Calculated properties

Q: What does DFT-r2SCAN give for Ca3PaNp2N6 in C2/m?
A: The nearest-neighbour Pa–N distance is 2.34 Å, the nearest-neighbour Np–N distance is 2.42 Å and the nearest-neighbour Ca–N distance is 2.57 Å.

Task: estimate the r2SCAN+U result for SrCrO3 in P2_1/m.
Answer: nearest-neighbour Cr–O distance 1.83 Å and nearest-neighbour Sr–O distance 2.67 Å